crystal  space group  theory  result
Ir2ScC2  P-3m1  r2SCAN meta-GGA  cell volume V 60.55 Å³; number of atoms in the cell 5
Ni2AgLiO4  P2/m  DFT (PBE)  cell volume V (8 atoms) 79.88 Å³
niobium ditelluride  Fmm2  DFT-LDA  cell volume V (Z = 4) 300.6 Å³; volume per atom 25.05 Å³
AlIn2NAs2  I-4m2  PET-OMAD-S (machine-learned potential)  cell volume V (Z = 2) 260.3 Å³; volume per atom 21.69 Å³